ZrTa3Pt2Ge4 in P1, P1-ordered, unlike-pair fraction 44% by r2SCAN+D3(BJ)-ATM (remark: doubtful: it includes the strain energy of another functional's geometry) -> energy relative to the Cm order -2.986 meV/atom